When Mg₄Se₃Te in Cm, #8 is calculated with HSE, the cell volume V is 449.5 Å³, the number of formula units Z is 2 and the volume per atom is 28.09 Å³.
When Ta₂SbO₇ in Pna2₁, #33 is calculated with r2SCAN+rVV10, the cell volume V (Z = 8) is 974.4 Å³ and the volume per atom is 12.18 Å³.